HSE gives Al2 Ge3 Mg3 P8 in P-4 a theoretical Eg of 2.06 eV.
HSE predicts that TaNbRu4Pt2 in I4/mmm has a theoretical Eg of 0.00 eV.
HSE gives Cl6 In2 Zr1 in P-3m1 a theoretical Eg of 3.47 eV.
r²SCAN gives orthorhombic MoB a theoretical Eg of 0.00 eV. Experimentally, MoB (Cmcm) has a band gap of 0 eV (β, metallic, no gap).
r²SCAN0 gives Al1 As4 Ga1 In2 in I-4 (on the lattice of In2GaAlP4) a theoretical Eg of 2.79 eV.
QSGW predicts that B4 C1 in Cm (on the r2SCAN structure) has a theoretical Eg of 4.35 eV. In the lab, B4 C1 (R-3m) shows a band gap of 2.09 eV (optical measurements).
HSE predicts that Tl6OSe2 in C2/m has a theoretical Eg of 0.11 eV.
HSE gives Ga1 Ge1 V2 in P6_3/mmc a theoretical Eg of 0.00 eV.
HSE gives Be1 Cd1 Se2 in I-42d a theoretical Eg of 2.81 eV.
r²SCANh predicts that CaMo2O4 in I-4m2 has a theoretical Eg of 1.93 eV.
BLYP predicts that Cu3 Nb1 Ta1 W1 in Pm has a theoretical Eg of 0.00 eV.
HSE gives P8 Te1 Zn1 in P2_1/m a theoretical Eg of 0.27 eV.
HSE predicts that Ga4V2O11 in P213 has a theoretical Eg of 4.28 eV.
HSE gives Cs1 S2 Sm1 in R-3m (remark: 4f levels left out) a theoretical Eg of 2.99 eV.
HSE predicts that Al1 Li1 Mg2 S4 in I-42m has a theoretical Eg of 4.74 eV.
r²SCAN predicts that C1 Mn3 P1 in Cmcm has a theoretical Eg of 0.00 eV.